Calculated properties

formula, space group, method, remark, result
rhombohedral NpRbTeSe, #160, r2SCAN+rVV10 shifted to the HSE06 gap, -, calculated onset above band gap 0.04 eV; onset of direct absorption at 10 per μm 2.37 eV; direct absorption at 589 nm 6.5 per μm; efficiency of an ideal solar cell 0.5 μm thick by direct absorption 25.2 %
rhombohedral Al4CdSb4S, #160, r2SCAN+rVV10 shifted to the HSE06 gap, -, calculated onset above band gap 0.42 eV; onset of direct absorption at 10 per μm 2.94 eV; direct absorption at 589 nm 2.5 per μm; efficiency of an ideal solar cell 0.5 μm thick by direct absorption 22.2 %
trigonal CuLuS2, #156, r2SCAN shifted to the HSE06 gap, -, calculated onset above band gap 0.74 eV; onset of direct absorption at 10 per μm 3.28 eV; direct absorption at 589 nm 0.00 per μm; efficiency of an ideal solar cell 0.5 μm thick by direct absorption 2.2 %
rhombohedral CuK5As2, #166, r2SCAN+rVV10 shifted to the HSE06 gap, -, calculated onset above band gap 0.68 eV; onset of direct absorption at 10 per μm 2.53 eV; direct absorption at 589 nm 0.91 per μm; efficiency of an ideal solar cell 0.5 μm thick by direct absorption 15.7 %
orthorhombic AgTbCeS4, #74, r2SCAN+rVV10 shifted to the HSE06 gap, 4f levels left out, calculated onset above band gap 0.19 eV; onset of direct absorption at 10 per μm 2.35 eV; direct absorption at 589 nm 0.40 per μm; efficiency of an ideal solar cell 0.5 μm thick by direct absorption 18.0 %
monoclinic SnFe3Li2O8, #9, r2SCAN+U shifted to the HSE06 gap, -, calculated onset above band gap 0.33 eV; onset of direct absorption at 10 per μm 1.57 eV; direct absorption at 589 nm 11 per μm; efficiency of an ideal solar cell 0.5 μm thick by direct absorption 23.0 %
monoclinic MnAcCsTe3, #11, r2SCAN+rVV10 shifted to the HSE06 gap, -, calculated onset above band gap 0.27 eV; onset of direct absorption at 10 per μm 2.85 eV; direct absorption at 589 nm 0.00 per μm; efficiency of an ideal solar cell 0.5 μm thick by direct absorption 7.8 %
monoclinic Mo2ScO6, #4, r2SCAN+U shifted to the HSE06 gap, -, calculated onset above band gap 0.31 eV; onset of direct absorption at 10 per μm 1.74 eV; direct absorption at 589 nm 17 per μm; efficiency of an ideal solar cell 0.5 μm thick by direct absorption 22.3 %
NiMn3Sn2(PO4)6, P1, r2SCAN+U shifted to the HSE06 gap, -, calculated onset above band gap 0.04 eV; onset of direct absorption at 10 per μm 1.78 eV; efficiency of an ideal solar cell 0.5 μm thick by direct absorption 22.5 %
monoclinic Ac2DyTl3Te6, #12, r2SCAN+rVV10 shifted to the HSE06 gap, 4f levels left out, calculated onset above band gap 0.96 eV; onset of direct absorption at 10 per μm 2.91 eV; direct absorption at 589 nm 0.060 per μm; efficiency of an ideal solar cell 0.5 μm thick by direct absorption 8.1 %
Na3PaNp3S8, R-3m, r2SCAN shifted to the HSE06 gap, -, calculated onset above band gap 0.12 eV; onset of direct absorption at 10 per μm 2.31 eV; direct absorption at 589 nm 8.2 per μm; efficiency of an ideal solar cell 0.5 μm thick by direct absorption 28.4 %
orthorhombic La3OS3, #62, r2SCAN shifted to the HSE06 gap, -, calculated onset above band gap 0.23 eV; onset of direct absorption at 10 per μm 0.45 eV; direct absorption at 589 nm 6.9 per μm; efficiency of an ideal solar cell 0.5 μm thick by direct absorption 1.1 %